Calculated properties

[r2SCAN meta-GGA] Ba2LuScH2O4 (space group C2): unit cell volume = 600.8 Å³, number of atoms in the cell = 40
[DFT-LDA] Al2CoMo (space group No. 123): cell volume V (4 atoms) = 51.21 Å³
[DFT (PBE)] LaTaP2F2 (space group R-3m): unit-cell volume (hexagonal axes) = 346.8 Å³, number of atoms in the cell = 18, volume per atom = 19.27 Å³
[r2SCAN+rVV10] Bi2In2Pb3 (space group No. 58): unit-cell volume = 427.1 Å³, number of formula units Z = 2
[SevenNet-l3i5 (machine-learned potential)] monoclinic hafnium(IV) oxide (space group No. 14): volume of the conventional unit cell = 140.3 Å³, number of formula units Z = 4
[DFT (PBE)] CNbTa (space group No. 156): unit cell volume (3 atoms) = 42.20 Å³
[DFT (PBEsol)] AgAlLaZn2 (space group No. 44): cell volume V = 199.4 Å³, number of formula units Z = 2
[PET-MAD-S 1.6+D3(BJ) (machine-learned potential)] Mg2Cd4ZnTe7 (space group R3m): unit-cell volume (hexagonal axes) = 1391 Å³, number of formula units Z = 3